La$_2$Ga$_2$Al$_5$ (space group P4/mmm, No. 123) | r²SCAN | unit cell volume (Z = 1) 189.5 Å³ | volume per atom 21.05 Å³
K$_2$Mg$_2$H$_3$F$_3$ (space group R$\bar{3}$m, No. 166) | r²SCAN+rVV10 | unit cell volume (hexagonal axes) 375.3 Å³ | number of atoms in the cell 30
Sr$_2$AsI (space group R$\bar{3}$m, No. 166) | r²SCAN+rVV10 | unit cell volume (hexagonal axes, 12 atoms) 424.9 Å³
BaCuZn2 (space group Cmcm) | r²SCAN | unit cell volume (Z = 4) 362.7 Å³